Simulation summary

W$_{2}$MoNiB$_{3}$ (tungsten molybdenum nickel boride) (Cmcm) by DFT (r2SCAN) -> states at the Fermi level per eV per atom of its element (W 5d) 0.47, states at the Fermi level per eV per atom of its element (Mo 4d) 0.46, states at the Fermi level per eV per atom of its element (Ni 3d) 0.36, states at the Fermi level per eV per atom of its element (B 2p) 0.073
KNiPuBr$_{6}$ (potassium nickel plutonium bromide) (P$\bar{3}$1c) by r2SCAN+U -> quadrupole coupling size (Ni) 0.371 MHz, highest NQR line (Ni) 0.204 MHz, field gradient Vzz (Br) -14.7 ×10²¹ V/m², field gradient's asymmetry (Br) 0.84, quadrupole coupling size (Br) 110 MHz, highest NQR line (Br) 61.1 MHz
AgZn$_{2}$GaSe$_{4}$ (silver zinc gallium selenide) (I$\bar{4}$2m), Zn-on-Ga antisite by r2SCAN with HSE06 band edges (remark: further charges may be stable) -> unpaired electrons (charge 0) 1, unpaired electrons (charge -1) 0.00
BiInSe$_{3}$ (bismuth indium selenide) (R3m), conduction-band electrons by HSE06 + SOC -> highest power factor over relaxation time (600 K) 19 ×10¹⁰ W/(m K² s), highest power factor over relaxation time (900 K) 37 ×10¹⁰ W/(m K² s)